First-principles data

CaLiGe2 (Pnma) / ab initio molecular dynamics (r²SCAN, at a learned potential's melting point) / enthalpy of fusion from ab initio molecular dynamics 77.6 kJ/mol / volume expansion on melting ΔV/Vs 5.6 % / volume of the solid at the calculated melting point from ab initio molecular dynamics 22.59 Å^3/atom / DFT-MD liquid density ρL at the computed Tm 3.35 g cm⁻³ / electronic DOS at EF of the melt from ab initio molecular dynamics at the calculated melting temperature 0.33 per eV and atom
RuMnTiHf (F-43m) / PBEsol+DMFT / Sommerfeld coefficient γ 15.092 mJ/(mol K²)
CuHoGe (P6_3/mmc) / DFT (r2SCAN) / formation energy relative to the convex hull 0.0 meV/atom / electronic DOS g(EF) 0.27 per eV per atom / band-structure Sommerfeld coefficient γ_band 1.89 mJ/(mol K²) / calculated density 8.92 g cm⁻³
TiK8As4 (Fd-3m) / r²SCAN+rVV10 / Cv(50 K) 147 J/(mol K) / Cv(100 K) 252 J/(mol K) / Cv(200 K) 303 J/(mol K) / Cv(298 K) 313 J/(mol K) / Cv(600 K) 321 J/(mol K) / Cv(1000 K) 324 J/(mol K)
SnCuSc (F-43m) / DFT (r2SCAN) / formation energy relative to the convex hull 0.0 meV/atom / cohesive energy 4.33 eV atom⁻¹ / electronic DOS g(EF) 0.14 per eV per atom / band-structure Sommerfeld coefficient γ_band 1.02 mJ/(mol K²) / calculated density 6.34 g cm⁻³ / formation energy per atom including spin-orbit coupling -0.607 eV atom⁻¹
ScPdSn (P-62c) / DFT (r2SCAN) / formation energy relative to the convex hull 0.0 meV/atom / cohesive energy 4.68 eV atom⁻¹ / electronic DOS g(EF) 0.33 per eV per atom / band-structure Sommerfeld coefficient γ_band 2.34 mJ/(mol K²) / calculated density 7.70 g cm⁻³ / formation energy per atom including spin-orbit coupling -0.878 eV atom⁻¹
Sc2Ru5SiB2 (P4/mbm) / DFT (r2SCAN) / formation energy relative to the convex hull 0.0 meV/atom / cohesive energy 6.37 eV atom⁻¹ / electronic DOS g(EF) 0.75 per eV per atom / band-structure Sommerfeld coefficient γ_band 17.7 mJ/(mol K²) / calculated density 8.39 g cm⁻³
InGa3Al2As6 (Pmm2) / PET-OMAD-S (machine-learned potential) / lowest zone-centre optic mode frequency (negative when imaginary) 44.64 cm⁻¹ / direction-averaged CLTE at room temperature 4.739 ppm/K / Gruneisen gamma at room temperature 0.548 / Cp(300 K) 277.2 J/(mol K) / S at 298.15 K 402.0 J/(mol K)
alpha-Zn2BaAs2 / r²SCAN, harmonic / vib. entropy (298 K, r2SCAN) 195.5 J/(mol K) / highest q = 0 phonon frequency from the analytic part of the r2SCAN dynamical matrix 225 cm⁻¹ / largest imaginary phonon frequency (r2SCAN, given as negative, 0 if none) 0 cm⁻¹ / r2SCAN frequency of the lowest optical mode at Γ (negative values denote imaginary frequencies) 50 cm⁻¹ / first moment of the normalized r2SCAN phonon density of states 132 cm⁻¹ / zero-point energy (ZPE) calculated with r2SCAN 24.5 meV/atom
MgTiPtZn (F-43m) / PBEsol+DMFT / Sommerfeld coefficient γ 6.984 mJ/(mol K²)
Mo2NbTi2 (R-3m) / DFT (r2SCAN) / formation energy relative to the convex hull 0.0 meV/atom / cohesive energy 5.52 eV atom⁻¹ / electronic DOS g(EF) 1.07 per eV per atom / band-structure Sommerfeld coefficient γ_band 12.55 mJ/(mol K²) / calculated density 7.69 g cm⁻³
CrV7C4O4 (Cm) / PBEsol+DMFT / Sommerfeld coefficient γ 35.04 mJ/(mol K²)
PuNiCuO6 (P4_2nm) / r²SCAN+U / formation energy relative to the convex hull 61 meV/atom / electronic DOS g(EF) 0.13 per eV per atom / band-structure Sommerfeld coefficient γ_band 2.70 mJ/(mol K²) / calculated density 7.71 g cm⁻³ / formation energy per atom including spin-orbit coupling -1.711 eV atom⁻¹
Al11CrY (C2/m) / DFT (r2SCAN) / formation energy relative to the convex hull 48 meV/atom / cohesive energy 3.78 eV atom⁻¹ / electronic DOS g(EF) 0.39 per eV per atom / band-structure Sommerfeld coefficient γ_band 12.0 mJ/(mol K²) / calculated density 3.34 g cm⁻³
NiTi2S4 (Cm) / DFT (r2SCAN) / formation energy relative to the convex hull 0.0 meV/atom / cohesive energy 5.03 eV atom⁻¹ / electronic DOS g(EF) 0.07 per eV per atom / band-structure Sommerfeld coefficient γ_band 1.26 mJ/(mol K²) / calculated density 3.92 g cm⁻³
silver indium ditelluride (AgInTe2) (R-3m) / DFT (PBEsol) / lowest zone-centre optic mode frequency (negative when imaginary) 59.77 cm⁻¹ / direction-averaged CLTE at room temperature 19.08 ppm/K / Gruneisen gamma at room temperature 2.247 / Cp(300 K) 103.48 J/(mol K) / S at 298.15 K 196.08 J/(mol K); vs measured: AgInTe2 (I-42d): linear thermal expansion coefficient = 5.5 10⁻⁶/K
Zn2Ca (Imma) / DFT (r2SCAN) / phonon entropy at 50 K 12.9 J/(mol K) / phonon entropy at 100 K 42.6 J/(mol K) / phonon entropy at 200 K 86.4 J/(mol K) / phonon entropy at 298 K 114.6 J/(mol K) / phonon entropy at 600 K 165.9 J/(mol K) / phonon entropy at 1000 K 204.0 J/(mol K); vs measured: standard entropy = 101.7 J/(mol K) (298 K)
ZnY2Si3 (Imm2) / DFT (r2SCAN) / formation energy relative to the convex hull 0.0 meV/atom / cohesive energy 4.67 eV atom⁻¹ / electronic DOS g(EF) 0.18 per eV per atom / band-structure Sommerfeld coefficient γ_band 2.52 mJ/(mol K²) / calculated density 4.74 g cm⁻³
Ga3Fe2 (P-3m1) / DFT (r2SCAN) / formation energy relative to the convex hull 9 meV/atom / cohesive energy 3.67 eV atom⁻¹ / electronic DOS g(EF) 0.30 per eV per atom / band-structure Sommerfeld coefficient γ_band 3.60 mJ/(mol K²) / calculated density 7.24 g cm⁻³
CoRh5Ir2 (I4/mmm) / DFT (r2SCAN) / formation energy relative to the convex hull 38 meV/atom / cohesive energy 5.76 eV atom⁻¹ / electronic DOS g(EF) 1.01 per eV per atom / band-structure Sommerfeld coefficient γ_band 19.04 mJ/(mol K²) / calculated density 14.63 g cm⁻³ / formation energy per atom including spin-orbit coupling 0.006 eV atom⁻¹
NaZr4S8 (R-3m) / r²SCAN+rVV10 / formation energy relative to the convex hull 1 meV/atom / cohesive energy 5.62 eV atom⁻¹ / electronic DOS g(EF) 0.36 per eV per atom / band-structure Sommerfeld coefficient γ_band 11.2 mJ/(mol K²) / calculated density 3.51 g cm⁻³
Sc3Pd5Ag (P63/mcm) / DFT (r2SCAN) / formation energy relative to the convex hull 35 meV/atom / cohesive energy 4.73 eV atom⁻¹ / electronic DOS g(EF) 0.49 per eV per atom / band-structure Sommerfeld coefficient γ_band 10.44 mJ/(mol K²) / calculated density 8.45 g cm⁻³
Mo14VTi (Cmmm) / DFT (r2SCAN) / formation energy relative to the convex hull 11 meV/atom / cohesive energy 5.58 eV atom⁻¹ / electronic DOS g(EF) 0.51 per eV per atom / band-structure Sommerfeld coefficient γ_band 19.2 mJ/(mol K²) / calculated density 9.67 g cm⁻³
Ti4Zr (I4/m) / DFT (r2SCAN) / formation energy relative to the convex hull 100 meV/atom / cohesive energy 4.79 eV atom⁻¹ / electronic DOS g(EF) 1.18 per eV per atom / band-structure Sommerfeld coefficient γ_band 13.95 mJ/(mol K²) / calculated density 5.08 g cm⁻³
Al2TeS4 (I4/m) / DFT (r2SCAN) / Cv(50 K) 37.8 J/(mol K) / Cv(100 K) 81.9 J/(mol K) / Cv(200 K) 130.9 J/(mol K) / Cv(298 K) 151.2 J/(mol K) / Cv(600 K) 168.0 J/(mol K) / Cv(1000 K) 172.2 J/(mol K)
ScPtBi (F-43m) / DFT (r2SCAN) / Cv(50 K) 28.8 J/(mol K) / Cv(100 K) 53.7 J/(mol K) / Cv(200 K) 68.1 J/(mol K) / Cv(298 K) 71.7 J/(mol K) / Cv(600 K) 74.1 J/(mol K) / Cv(1000 K) 74.4 J/(mol K)
Al2MgTe4 (Amm2) / r²SCAN+rVV10, harmonic, at constant volume / harmonic phonon specific heat Cph at 298 K using the r2SCAN functional 162.4 J/(mol K)
cubic SrF2 (Fm-3m), started as fluorite / DFT (PBEsol) / direction-averaged CLTE at room temperature 17.82 ppm/K / Gruneisen gamma at room temperature 1.682 / Cp(300 K) 69.78 J/(mol K) / S at 298.15 K 82.05 J/(mol K); vs measured: linear thermal expansion coefficient = 18 10⁻⁶/K (fluorite, 300 K), Grüneisen parameter = 1.65 (high-temperature value, thermal expansion), heat capacity = 69.9 J/(mol K) (polycrystal, cast), standard entropy = 82.1 J/(mol K) (298 K)
a-Ge8Sb9Te83 / r²SCAN+rVV10 (remark: a learned potential made the glass) / S_vib(300 K) 6.10 k_B per atom / zero-point vibrational energy 17.1 meV/atom
MnYbSi2O7 (C2) / r²SCAN+U / formation energy relative to the convex hull 52 meV/atom / electronic DOS g(EF) 0.13 per eV per atom / band-structure Sommerfeld coefficient γ_band 3.4 mJ/(mol K²) / calculated density 5.23 g cm⁻³ / formation energy per atom including spin-orbit coupling -2.969 eV atom⁻¹
Ga4Ni2HfLu (Amm2) / PBEsol+DMFT / Sommerfeld coefficient γ 4.736 mJ/(mol K²)
HfSH2 (R3m) / DFT (r2SCAN) / S at 298.15 K 57.00 J/(mol K)